Formula	Space group	Functional	Result
Fe5NiIr4	P4/mmm	r²SCAN	magnitude of the Fe spin magnetic moment with spin-orbit coupling 3.25 Bohr magnetons
orthorhombic Ta2CoSe5	No. 63	r²SCAN+rVV10	magnitude of the Co spin magnetic moment with spin-orbit coupling 1.27 Bohr magnetons; total spin moment (SOC included) 0.79 μB per formula unit
monoclinic RuAgTlF6	No. 5	r²SCAN	magnitude of the Ru spin magnetic moment with spin-orbit coupling 1.17 Bohr magnetons
CoPt12Cu3	P4/mmm	r²SCAN	magnitude of the Co spin magnetic moment with spin-orbit coupling 2.31 Bohr magnetons
monoclinic W2MnCl10	No. 15	r²SCAN+U+rVV10	magnitude of the Mn spin magnetic moment with spin-orbit coupling 4.41 Bohr magnetons
trigonal Au2CaSrGe2	No. 164	r²SCAN	magnitude of the Ge spin magnetic moment with spin-orbit coupling 0.14 Bohr magnetons; total spin moment (SOC included) 0.97 μB per formula unit
monoclinic Am5CmN6	No. 12	r²SCAN	magnitude of the Am spin magnetic moment with spin-orbit coupling 5.37 Bohr magnetons; Cm-site μ_spin magnitude (incl. SO coupling) 6.32 Bohr magnetons; magnitude of the N spin magnetic moment with spin-orbit coupling 0.30 Bohr magnetons; total spin moment (SOC included) 36.00 μB per formula unit
tetragonal Sn2CoSc2	No. 141	r²SCAN	magnitude of the Co spin magnetic moment with spin-orbit coupling 0.98 Bohr magnetons; total spin moment (SOC included) 0.99 μB per formula unit
monoclinic Ir6CrV3	No. 11	r²SCAN	magnitude of the Cr spin magnetic moment with spin-orbit coupling 2.34 Bohr magnetons
rhombohedral OsNa6O6	No. 148	r²SCAN	magnitude of the Os spin magnetic moment with spin-orbit coupling 0.86 Bohr magnetons
monoclinic Np2MnRb2Te6	No. 12	r²SCAN+rVV10	magnitude of the Mn spin magnetic moment with spin-orbit coupling 4.39 Bohr magnetons; magnitude of the Np spin magnetic moment with spin-orbit coupling 3.19 Bohr magnetons; total spin moment (SOC included) 10.79 μB per formula unit
TlIr(PO4)2	C2/m	r²SCAN	magnitude of the Ir spin magnetic moment with spin-orbit coupling 0.60 Bohr magnetons
tetragonal InAu6Mn	No. 123	r²SCAN	magnitude of the Mn spin magnetic moment with spin-orbit coupling 4.38 Bohr magnetons
orthorhombic IrCo2Zr3	No. 65	r²SCAN	magnitude of the Co spin magnetic moment with spin-orbit coupling 1.63 Bohr magnetons; magnitude of the Ir spin magnetic moment with spin-orbit coupling 0.23 Bohr magnetons; total spin moment (SOC included) 2.80 μB per formula unit
orthorhombic NpBaCs2O5	No. 71	r²SCAN	magnitude of the Np spin magnetic moment with spin-orbit coupling 0.93 Bohr magnetons
triclinic BiEu3O7	No. 2	r²SCAN	magnitude of the Eu spin magnetic moment with spin-orbit coupling 5.93 Bohr magnetons; total spin moment (SOC included) 17.93 μB per formula unit